DFT results

| Compound | Symmetry | Functional | Remark | Result |
|---|---|---|---|---|
| tetragonal MnNi2CuN | P4/mmm | HSE06 | not the ground state | cell volume V (Z = 1) 56.59 Å³ |
| MgCdZn4S2Se4 | P1 | HSE06 | - | cell volume V 280.9 Å³; number of formula units Z 1; volume per atom 23.40 Å³ |
| tetragonal Rb2TeCl4I2 | I4/m | sX-LDA | - | cell volume V 588.9 Å³; number of atoms in the cell 18 |
| monoclinic Cd6ZnSTe6 | Cm | PET-OMat-S+D3(BJ) (machine-learned potential) | - | cell volume V 900.1 Å³; number of atoms in the cell 28; volume per atom 32.15 Å³ |